First-principles data

HSE predicts that Hf2TiPt2NiAl3 in Amm2 (remark: doubtful: the cell and its end members may not have kept one structure) has a ΔH_mix relative to Hf3Pt2NiAl3 (P-62m) and Ti3Pt2NiAl3 (P-62m) of 12.85 meV atom⁻¹.